When AlGdO3 [Imma, No. 74] is calculated with DFT-r2SCAN, the Gd 5d electron count per atom (filled states) is 1.2, the occupied Gd 5d band center relative to the valence band maximum is -2.65 eV, the Gd 4f electron count per atom (filled states) is 7.1, the occupied Gd 4f band center relative to the valence band maximum is -2.52 eV, the Al 3p electron count per atom (filled states) is 0.6 and the occupied Al 3p band center relative to the valence band maximum is -3.90 eV. When Mn4La3CaO10 [Pc, No. 7] is calculated with r2SCAN+U, the La 5d electron count per atom (filled states) is 1.2, the occupied La 5d band center relative to the valence band maximum is -4.42 eV, the La 4f electron count per atom (filled states) is 0.2, the occupied La 4f band center relative to the valence band maximum is -3.42 eV, the Mn 3d electron count per atom (filled states) is 5.1 and the occupied Mn 3d band center relative to the valence band maximum is -3.56 eV.